Computed values

compound	symmetry	theory	remark	result
Ta3CN2	P-62m, #189	r²SCAN	-	total spin moment per formula unit 0.00 μB
Cs3IrCl7	P4/mbm, #127	r2SCAN+rVV10	-	total magnetic moment 0.00 μB per formula unit
Li2V3F8	R-3m, #166	r2SCAN+rVV10	-	total magnetic moment per formula unit 0.00 μB
antiperovskite Na3OCl	-	HSE06+D3	-	magnetic moment 0.00 μB/formula unit
nickel(II) sulfate	Cmcm, #63	vdW-DF2	in its own antiferromagnetic order	total magnetic moment per formula unit 0.00 μB
CeAsN	P4/nmm, #129	r²SCAN	-	magnetic moment 0.00 μB/formula unit
ScRuAl	P4/nmm, #129	r²SCAN	-	net moment per formula unit 0.00 μB
Co8Cu	I4/mmm	r²SCAN	-	magnetic moment 14.75 μB per formula unit
AgPdZr2F11	C2/m	r²SCAN	-	total spin moment 0.00 μB/formula unit
Pb2W5O15	P4/mbm	r²SCAN	the magnetic order is undecided	net moment 0.37 μB/formula unit
Cd2Si2AsP3	C2, #5	r2SCANh	-	net magnetic moment 0.00 μB/formula unit
BFO	Pm-3m, #221	TPSS	another spin order may be lower	total magnetic moment 2.69 μB per formula unit